Task: estimate the r²SCAN result for CuInGa (P4/nmm).
Answer: heat of formation -0.06 eV atom⁻¹

Task: estimate the r²SCAN+rVV10 result for C2H16N2Na4O16P4Zn (P-1).
Answer: average Bader volume of Na 8.6 Å³, average Bader volume of Zn 8.8 Å³, average Bader volume of C 10.1 Å³, average Bader volume of P 3.4 Å³, average Bader volume of O 16.9 Å³ and average Bader volume of N 11.9 Å³

Task: estimate the r²SCAN result for NiRh5Zn6 (Immm).
Answer: average volume per atom 13.1 Å³ per atom

Task: estimate the PET-OMat-S (machine-learned potential) result for Al3B2Sb5 (Imm2).
Answer: κl,avg (300 K) 19.61 W/mK and mean κ_lat of the monoisotopic crystal at T = 300 K 20.21 W/mK